Computed values

Formula; Theory; Remark; Thermopower at room temperature [μV K⁻¹]
Nb₃₀Cu₂₀Ni₂₀Ti₁₅Zr₁₅ amorphous alloy; r²SCAN; "a learned potential made the glass; not converged"; 3.3
Cu₄₄Zr₂₉Ni₁₆B₁₁ amorphous alloy; r²SCAN; "a learned potential made the glass; not converged"; 0.2
Zr₅₄W₂₈Al₁₈ amorphous alloy; r²SCAN; "a learned potential made the glass; not converged"; 2.1
Ti₅₃Si₃₂Cu₁₅ amorphous alloy; r²SCAN; "a learned potential made the glass; not converged"; 2.4
amorphous Cu71Zr29; r²SCAN; "a learned potential made the glass; not converged"; 1.9